Computed values

* Ca2TiSnSi2O10 in P-1, triclinic, Sb dopant on a Sn site (Sb(Sn)): r²SCAN with HSE06 band edges number of unpaired electrons (q = +1) 0.00, number of unpaired electrons (q = 0) 1, number of unpaired electrons (q = -1) 0.00
* K8At5Br3 in R-3m, rhombohedral, O dopant on a Br site (O(Br)): r²SCAN+rVV10 with HSE06 band edges number of unpaired electrons (q = +1) 0.00, number of unpaired electrons (q = 0) 1, number of unpaired electrons (q = -1) 0.00
* PbFCl-type NdOCl, N dopant on an O site (N(O)): r²SCAN with HSE06 band edges number of unpaired electrons (q = +3) 0.00, number of unpaired electrons (q = +2) 1, number of unpaired electrons (q = 0) 1, number of unpaired electrons (q = -1) 0.00
* KCuZrSe3 (potassium copper zirconium selenide) in Cmcm, orthorhombic, Se-site vacancy (V(Se)), Wyck. 8f, x/a = 0, y/b = 0.38, z/c = 0.55: r²SCAN with HSE06 band edges (remark: further charges may be stable) number of unpaired electrons (q = +2) 0.00, number of unpaired electrons (q = +1) 1
* MgAl2S4 (magnesium aluminum sulfide) in R-3m, rhombohedral, Al self-interstitial (Al(i)): r²SCAN+rVV10 with HSE06 band edges (remark: further charges may be stable) number of unpaired electrons (q = +3) 0.00, number of unpaired electrons (q = +2) 1, number of unpaired electrons (q = +1) 0.00
* CaZrGeO5 in P-1, triclinic, Nb dopant on a Zr site (Nb(Zr)), Wyckoff position 1a (0, 0, 0): r²SCAN with HSE06 band edges number of unpaired electrons (q = +1) 0.00, number of unpaired electrons (q = 0) 1, number of unpaired electrons (q = -1) 0.00, number of unpaired electrons (q = -2) 1, number of unpaired electrons (q = -3) 0.00
* Ca2Ge3O8 in C2/m, Ca vacancy: r²SCAN with HSE06 band edges (remark: further charges may be stable) number of unpaired electrons (q = +3) 1, number of unpaired electrons (q = +2) 2, number of unpaired electrons (q = -1) 1, number of unpaired electrons (q = -2) 0.00
* Be2Ge2As3P in C2, monoclinic, Sb dopant on a Ge site (Sb(Ge)): r²SCAN with HSE06 band edges number of unpaired electrons (q = +1) 0.00, number of unpaired electrons (q = 0) 1